DFT results

r2SCAN gives VCu₂KS₄ [Ama2] a compression modulus of 26 GPa.
HSE06+SOC gives hole carriers in Sn₂Ag₃Ge₃P₆ [I4̄3m] a thermopower at 900 K for a doping level of 1e+18 cm⁻³ of -70 uV/K, a thermopower at 900 K for a doping level of 1e+19 cm⁻³ of 63 uV/K, a thermopower at 900 K for a doping level of 1e+20 cm⁻³ of 265 uV/K and a thermopower at 900 K for a doping level of 1e+21 cm⁻³ of 73 uV/K.